Calculated properties

Q: What does DFT-PBEsol give for SrBaCaNSb in Pmmm, #47?
A: The bulk modulus B is 49 GPa.

Task: estimate the r2SCAN+rVV10 result for CaBi2O4 in C2/m, #12.
Answer: bulk modulus B 56 GPa

Q: What does r2SCAN+U give for Co3Al2Si3O12 in Ia-3d?
A: The bulk modulus B is 187 GPa.

Q: What does DFT-r2SCAN give for dipotassium rhodizonate (KC3O3)?
A: The bulk modulus B is 21 GPa.

Q: What does DFT-PBEsol give for LuZnNO in P4/mmm, #123?
A: The bulk modulus B is 173 GPa.

Q: What does DFT-r2SCAN give for La3Mg2Zn in P4/mmm, #123?
A: The bulk modulus B is 38 GPa.

Task: estimate the DFT-r2SCAN result for SrPtAgGa2 in P4/nmm, #129.
Answer: bulk modulus B 83 GPa

Task: estimate the DFT-r2SCAN result for FePd in P21/m.
Answer: bulk modulus B 171 GPa

Q: What does DFT-r2SCAN give for M-fergusonite praseodymium orthoniobate?
A: The bulk modulus B is 110 GPa.

Q: What does DFT-r2SCAN give for Mn2Fe3Be in P6_3/mmc, #194?
A: The bulk modulus B is 107 GPa.

Q: What does DFT-r2SCAN give for Ti2PdP2 in P6_3/mmc, #194?
A: The bulk modulus B is 153 GPa.

Q: What does DFT-PBEsol give for Fr2LuInI6 in Fm-3m, #225?
A: The bulk modulus B is 15 GPa.

Q: What does r2SCAN+U give for InMoO4 in P2_1/c, #14?
A: The bulk modulus B is 172 GPa.

Task: estimate the DFT-r2SCAN result for Ca2PbO4 in Pbam.
Answer: bulk modulus B 118 GPa

Q: What does r2SCAN+U give for CdCo(AsO4)(OH) in Pnma, #62?
A: The bulk modulus B is 98 GPa.

Task: estimate the DFT-r2SCAN result for NbMoO4 in Pbcn.
Answer: bulk modulus B 242 GPa

Q: What does DFT-r2SCAN give for Sc5Pt6Sn in Immm, #71?
A: The bulk modulus B is 146 GPa.

Task: estimate the DFT-r2SCAN result for AuZnIn in F-43m, #216.
Answer: bulk modulus B 86 GPa

Task: estimate the r2SCAN+U result for CaMg4V3O12 in Cc, #9.
Answer: bulk modulus B 122 GPa

Task: estimate the DFT-r2SCAN result for BiRhGeO6 in P-31c, #163.
Answer: bulk modulus B 132 GPa

Task: estimate the r2SCAN+U result for CoTe2O5 in Pbcn.
Answer: bulk modulus B 69 GPa

Q: What does optPBE-vdW give for Cs2La2SSe3 in P3m1, #156?
A: The bulk modulus B is 34 GPa.

Q: What does DFT-r2SCAN give for RhBe2B in Pnma, #62?
A: The bulk modulus B is 212 GPa.

Task: estimate the DFT-r2SCAN result for FeNiIrZn in I-4m2.
Answer: bulk modulus B 208 GPa

Q: What does DFT-r2SCAN give for Sr4PdCu3 in Pmm2?
A: The bulk modulus B is 31 GPa.

Q: What does r2SCAN+rVV10 give for HfVSe4 in C2/m?
A: The bulk modulus B is 36 GPa.

Q: What does rVV10 give for Hg3Ga3Te2SeI3 in P31m, #157?
A: The bulk modulus B is 24 GPa.

Task: estimate the DFT-r2SCAN result for Fe5SiB2 in I4/mcm, #140.
Answer: bulk modulus B 205 GPa

Q: What does DFT-r2SCAN give for Fe2GeSi in P21?
A: The bulk modulus B is 156 GPa.

Task: estimate the PET-OMAD-S (machine-learned potential) result for ZrSi2Ge in I4/mmm, #139.
Answer: bulk modulus B 120 GPa

Q: What does DFT-r2SCAN give for GaB4P4Sb in Imm2, #44?
A: The bulk modulus B is 132 GPa.

Q: What does r2SCAN+U give for CaFe3Ti4O12 in Im-3, #204?
A: The bulk modulus B is 217 GPa.